1. PtAu2I2Cl2 (P-1): r2SCAN+rVV10 unit cell volume (Z = 1) 193.3 Å³
2. CdSbI (P21/m): DFT-LDA cell volume V 219.9 Å³, number of formula units Z 2, volume per atom 36.65 Å³
3. Na6TeO6 (R-3): r2SCAN meta-GGA unit cell volume (hexagonal axes, 39 atoms) 504.7 Å³
4. Ca2HfTiO6 (R3): r2SCAN meta-GGA unit cell volume (hexagonal axes, 30 atoms) 364.2 Å³